DFT results

r2SCAN meta-GGA predicts that ZnCuCa [C2/m, no. 12] has a copper 3d occupation number per atom of 9.8, a mean energy of the filled copper 3d states measured from the Fermi level of -3.00 eV, a zinc 3d occupation number per atom of 10 and a mean energy of the filled zinc 3d states measured from the Fermi level of -7.39 eV.
r2SCAN meta-GGA predicts that the (100) surface of YRh3O6 [Cmmm] (ending in YRhO2 over 2 O) has a vacuum work function of 4.56 eV.